Computed values

We ran DFT (r2SCAN) on NbV7O20 (P1) and found that its net moment is 0.00 μB/formula unit.
We ran DFT (r2SCAN) on Cu4CdZnGe2O8 (Pbcm) and found that its total magnetic moment is 0.00 μB/formula unit.
We ran r2SCAN+U on Fe₇Re(PO₄)₈ (No. 6) (remark: the magnetic order is undecided) and found that its total spin moment is 1.00 μB per formula unit.
When K₂AgInP₂ (No. 72) is calculated with r2SCAN+rVV10, the total spin moment is 0.00 μB/formula unit.
We ran DFT (r2SCAN) on SrZr₃N₄ (No. 166) and found that its magnetic moment is 0.00 μB/formula unit.
We ran DFT (r2SCAN) on V₄MnNiIrSn (No. 164) (remark: the magnetic order is undecided) and found that its total magnetic moment per formula unit is 0.00 μB.
When Rb₃Ba₂RuO₆ (No. 12) is calculated with DFT (r2SCAN), the M_tot is 0.00 μB per formula unit.
We ran DFT (r2SCAN) on Ni2CuBe2 (I4mm) and found that its net magnetic moment is 0.00 μB/formula unit.
We ran DFT (r2SCAN) on ZrTiB4 (P6/mmm) and found that its magnetic moment is 0.00 μB per formula unit.
When Fe₆AlGaSi₄ (No. 191) is calculated with hybrid DFT (HSE06) (remark: another spin order may be lower), the net magnetic moment is 12.72 μB/formula unit.
We ran DFT (r2SCAN) on CoRh₃ (No. 194) and found that its net magnetisation per formula unit is 3.85 μB.
We ran r2SCAN+rVV10 on CuSi₂P₃ (No. 44) and found that its magnetic moment is 0.00 μB/formula unit.
We ran GAM on Ru₆CoAl (No. 200) (remark: doubtful; another spin order may be lower) and found that its magnetic moment is 5.94 μB/formula unit.
We ran r2SCAN+rVV10 on CsSr2GdTe4 (I4/mmm) and found that its total spin moment per formula unit is 0.00 μB.
When PbInIO₆ (No. 149) is calculated with DFT (r2SCAN), the net magnetic moment is 0.00 μB/formula unit.
When Rh₇V₃O₂₀ (No. 65) is calculated with DFT (r2SCAN), the net moment per formula unit is 2.26 μB.